Computed values

r2SCAN+rVV10 predicts that Sb6As8Te21 (space group P31c) has an exfoliation energy (E_exf) of 16.7 meV/Å².

r2SCAN+rVV10 gives LaSAt (space group R-3m) a density-of-states mass of conduction electrons of 3.7 m0, an effective conduction band density of states (300 K) of 1.8e+20 cm^-3, an energy separation between the two lowest conduction bands of 0.66 eV, a valence-band hole effective mass of 0.92 m0, a hole density-of-states effective mass of 0.95 m0 and a 300 K effective density of valence-band states NV of 2.3e+19 cm^-3.

r2SCAN+rVV10 predicts that CaLaBi (space group I4/mmm) has an unscreened Drude ħω_p of 2.23 eV, a lowest bare plasma energy over all polarisations of 0.96 eV, a first (lowest) plasmon energy of 11.67 eV, a solar-weighted absorptance of an optically thick sample of 62 %, a VLT (10 nm film) of 41 % and an energy width ΔE of the hyperbolic window of 0.13 eV.

HSE06, of the electrons alone, at long wavelengths predicts that YAg3Se3 (space group P-31m) has a double refraction of 0.144 and a real part of the refractive index of 2.758.

r2SCAN meta-GGA predicts that HfTi5N6 (space group C2/m) has a shear modulus of elasticity of 185.7 GPa and a Young's modulus of 458 GPa.

r2SCAN meta-GGA predicts that a (001)-oriented surface of VCoNiRh (space group Pmmm) (terminated by VRh over CoNi and, on the other side, terminated by CoNi over VRh) has a γ_avg of 2.73 J/m^2 and an azimuthally averaged mean surface stress (tensile > 0) of 2.2 N/m.

r2SCAN meta-GGA predicts that La3Ni2Si3 (space group Cmcm) has a La 5d electron count per atom (filled states) of 2.3, an EF-referenced center of mass of the occupied La 5d partial DOS of -2.21 eV, a La 4f electron count per atom (filled states) of 0.2, an EF-referenced center of mass of the occupied La 4f partial DOS of -1.54 eV, a Ni 3d electron count per atom (filled states) of 8.8 and an EF-referenced center of mass of the occupied Ni 3d partial DOS of -2.12 eV.

HLE17 predicts that Pb5SnS5Se (space group P3m1) has a calculated smallest direct gap of 0.970 eV.

r2SCAN shifted to the HSE06 gap with spin–orbit coupling predicts that SrBi2Se4 (space group R-3m) has a calculated absorption onset relative to the band gap of 0.12 eV, a direct absorption onset at α = 10 μm⁻¹ of 1.63 eV, a direct optical absorption coefficient α at λ = 589 nm of 22 per μm and a η_max of an ideal 0.5 μm thick solar cell (direct transitions only) of 16.5 %.

r2SCAN meta-GGA gives LaY2Pd (space group Pnma) (remark: metallic, and in good metals electrons carry most of the heat) a ratio of bulk to shear moduli (K/G) of 2.36, a P-wave velocity VP of 3.56 km/s, a shear wave velocity of 1.85 km/s, an average sound speed v_avg of 2.08 km/s, a Debye temperature of 199 K and a minimum lattice contribution to the thermal conductivity of 0.42 W/m·K.

r2SCAN meta-GGA gives YSc2NiCu2Al3 (space group Amm2) an Y 4d projected DOS at the Fermi level (states/eV per Y atom) of 0.96, a Sc 3d projected DOS at the Fermi level (states/eV per Sc atom) of 1.03, a Ni 3d projected DOS at the Fermi level (states/eV per Ni atom) of 0.43, a Cu 3d projected DOS at the Fermi level (states/eV per Cu atom) of 0.12 and an Al 3p projected DOS at the Fermi level (states/eV per Al atom) of 0.54.

r2SCAN meta-GGA gives K3PaV2S6 (space group C2/m) a convex hull distance ΔE_hull of 11 meV atom⁻¹, a cohesive energy per atom of 4.60 eV per atom, a volumetric mass density of 3.92 g/cm³ and a formation enthalpy with spin-orbit coupling of -1.606 eV per atom.